Calculated properties

* Cu2In2SSe3 [C2]: PET-MAD-S 1.6 (machine-learned potential) cell volume V 378.9 Å³, number of atoms in the cell 16
* Mg2Al2Te2Se3 [P-3m1]: r2SCAN meta-GGA cell volume 240.5 Å³, number of formula units Z 1
* HfSnC2 [Cm]: PET-OMAD-S+D3(BJ) (machine-learned potential) volume of the unit cell (24 atoms) 369.9 Å³, volume per atom 15.41 Å³
* ordered In0.6Ga0.2Al0.2N [R3m]: PET-MAD-S 1.6 (machine-learned potential) unit cell volume (hexagonal axes) 409.8 Å³, number of atoms in the cell 30